Computed values

Calculations on tetragonal MnPdAl2 [P4/mmm] with LAK yield a total spin moment per formula unit of 3.23 μB.

Calculations on cubic barium indium tantalate [Fm-3m] with r2SCAN+U yield a total spin moment per formula unit of 0.00 μB.

Calculations on ScI4 [P-1] with vdW-DF-cx yield a total spin moment per formula unit of 0.00 μB.

With r²SCAN, we obtain for BiTa2O6F [Imma] a total spin moment per formula unit of 0.00 μB.

Calculations on FePt4Pd3 [I4/mmm] with r2SCAN-L yield a total spin moment per formula unit of 5.74 μB.

With r²SCAN, we obtain for orthorhombic V2PdPtGe2 [Pmc21] (remark: not the ground state) a total spin moment per formula unit of 2.92 μB.

With SOGGA11, we obtain for monoclinic MnZnF4 [C2/c] (remark: other calculations of this phase find no net moment) a total spin moment per formula unit of 5.00 μB.

With PBEsol, we obtain for rhombohedral Na2Mn3VO8 [R-3m] (remark: another spin order may be lower) a total spin moment per formula unit of 9.82 μB.

Calculations on LaAlGe [I41md] with r²SCAN yield a total spin moment per formula unit of 0.00 μB.

Calculations on tetragonal TiMnPt2 [I4/mmm] with PBEsol (remark: other calculations of this phase find no net moment) yield a total spin moment per formula unit of 3.25 μB.

With r²SCAN, we obtain for tetragonal Rh4CoPtAl6 [P4/mmm] a total spin moment per formula unit of 0.43 μB.

With r2SCAN+rVV10, we obtain for Cs3As2Br9 [P-3m1] a total spin moment per formula unit of 0.00 μB.

Calculations on tetragonal HgCdBe2S4 [I-42m] with r2SCAN+rVV10 yield a total spin moment per formula unit of 0.00 μB.

Calculations on AgCrF5 [Pmmm] with r2SCAN+U yield a total spin moment per formula unit of 0.00 μB.

Calculations on triclinic La3Mo4O16F [P-1] with r²SCAN yield a total spin moment per formula unit of 0.00 μB.

Calculations on monoclinic CoFe3Cu [P2/m] with AM05 (remark: another spin order may be lower) yield a total spin moment per formula unit of 8.58 μB.